Simulation summary

Au2Pd (#63)
functional: PBE
conventional cell volume (Z = 4): 203.9 Å³

CdC2O2N2H6I2 (#2)
functional: r2SCAN+rVV10
conventional cell volume (15 atoms): 225.2 Å³

LiCrNbO4 (Imma)
functional: LDA
conventional cell volume (Z = 4): 285.7 Å³

ZrNaS2 (#166)
functional: r²SCAN
conventional cell volume (hexagonal axes, Z = 3): 237.6 Å³

Sn2PbSrO6 (#44)
functional: PBEsol
conventional cell volume: 267.4 Å³
number of atoms in the cell: 20
volume per atom: 13.37 Å³

Fe2Co3 (I4/mmm)
functional: r²SCAN
conventional cell volume: 113.0 Å³
number of formula units Z: 2

Al3GaB2As6 (#156)
functional: PET-OMAD-S (machine-learned potential)
conventional cell volume (12 atoms): 235.9 Å³

In3TlH4S4 (#1)
functional: MACE-MPA-0+D3(BJ) (machine-learned potential)
remark: doubtful: it relaxed to a cell whose proportions differ from the given one's by over 8%
conventional cell volume (Z = 1): 295.6 Å³
volume per atom: 24.63 Å³

SnMg2GeO6 (#12)
functional: rigid-ion Morse (force field)
conventional cell volume: 204.4 Å³
number of atoms in the cell: 20
volume per atom: 10.22 Å³

PdNb2Si2 (#71)
functional: PET-OMAD-S (machine-learned potential)
conventional cell volume (10 atoms): 150.4 Å³

PbNbBa2O6 (#123)
functional: vdW-DF-C09
conventional cell volume (10 atoms): 154.6 Å³
volume per atom: 15.46 Å³

fct iron platinum
functional: optB88-vdW
conventional cell volume (2 atoms): 27.97 Å³
volume per atom: 13.98 Å³

MnSe2 (P-3m1)
functional: LDA
conventional cell volume: 53.51 Å³
number of formula units Z: 1
volume per atom: 17.84 Å³

Y2PtCu (Amm2)
functional: PET-OMAD-S (machine-learned potential)
conventional cell volume: 169.2 Å³
number of atoms in the cell: 8

InScO3 (#8)
functional: PBEsol
conventional cell volume: 251.0 Å³
number of atoms in the cell: 20

Al2CuNiPt2Ti2 (#115)
functional: MACE-MPA-0 (machine-learned potential)
conventional cell volume: 114.5 Å³
number of formula units Z: 1

Al2Cs2Se3S (#6)
functional: MACE-MPA-0 (machine-learned potential)
conventional cell volume (8 atoms): 302.6 Å³

HfNbN2 (C2/m)
functional: PBEsol
conventional cell volume: 87.31 Å³
number of formula units Z: 2
volume per atom: 10.91 Å³

ZrAgZn2 (Fm-3m)
functional: PBEsol+SOC
conventional cell volume (16 atoms): 258.9 Å³
volume per atom: 16.18 Å³

Si3GeO8 (P2)
functional: SevenNet-0+D3(BJ) (machine-learned potential)
conventional cell volume: 96.98 Å³
number of formula units Z: 1

As7I3 (P-3)
functional: r2SCAN+rVV10
conventional cell volume (40 atoms): 1276 Å³
volume per atom: 31.91 Å³

Th2ReC3 (Immm)
functional: r²SCAN
conventional cell volume: 193.8 Å³
number of atoms in the cell: 12

CoCu2Pt2Pd4 (Imm2)
functional: EAM (force field)
conventional cell volume: 244.8 Å³
number of atoms in the cell: 18

gallium(II) selenide (#187)
functional: PBE+D3(BJ)
conventional cell volume (Z = 4): 195.4 Å³